Computed values

We ran r²SCAN+rVV10 on Sr₃Fe₂PbO₉ (P-3m1, No. 164) and found that its cell volume V is 184.9 Å³ and its number of atoms in the cell is 15.
We ran DFT (PBEsol) on HfZr₂GeO₈ (I-42m, No. 121) and found that its cell volume V (24 atoms) is 259.5 Å³.
When ordered Zr₀.₅Ti₀.₅O₂ (I4₁md, No. 109) is calculated with rigid-ion Morse (force field), the cell volume V (24 atoms) is 280.8 Å³ and the volume per atom is 11.70 Å³.
We ran r2SCAN meta-GGA on TaIr₂Ge₂ (Pnnm, No. 58) and found that its cell volume V (20 atoms) is 313.6 Å³ and its volume per atom is 15.68 Å³.
When TaNbS (P4/nmm) is calculated with r²SCAN+rVV10, the cell volume V is 203.9 Å³ and the number of atoms in the cell is 12.
We ran DFT (PBE) on Co₂ZrSi₆ (P-3m1, No. 164) and found that its cell volume V is 132.6 Å³, its number of atoms in the cell is 9 and its volume per atom is 14.73 Å³.
When Ta3Ni (Pm-3m) is calculated with DFT (PBEsol), the cell volume V (Z = 1) is 63.96 Å³.
When RuPdGe2 (Pmc21) is calculated with optB88-vdW, the cell volume V is 127.5 Å³, the number of formula units Z is 2 and the volume per atom is 15.94 Å³.
We ran r²SCAN+rVV10 on Sc₂GeF₈ (Cmm2, No. 35) and found that its cell volume V (Z = 4) is 702.7 Å³.
When YAgCuIn (Imm2, No. 44) is calculated with DFT (PBEsol), the cell volume V (Z = 2) is 152.0 Å³.
We ran HSE06 hybrid DFT on Cd₃PbTe₄ (P-43m, No. 215) and found that its cell volume V is 307.5 Å³ and its number of formula units Z is 1.
When Sc₅MgRu₆ (Immm, No. 71) is calculated with r2SCAN meta-GGA, the cell volume V is 385.4 Å³, the number of formula units Z is 2 and the volume per atom is 16.06 Å³.